{"formula": "hexagonal TlSbO₃", "sg": "P6₃22, hexagonal", "xc": "r²SCAN + spin-orbit coupling", "valence-band spin-splitting energy [meV]": 0.00, "conduction band spin-splitting energy [meV]": 17}
{"formula": "GaHCl2", "sg": "C2/c", "xc": "r²SCAN + spin-orbit coupling", "valence-band spin-splitting energy [meV]": 0.00, "valence-band spin-splitting constant [eV Å]": 0.00, "conduction band spin-splitting energy [meV]": 0.00, "CB spin-splitting coefficient α [eV Å]": 0.00}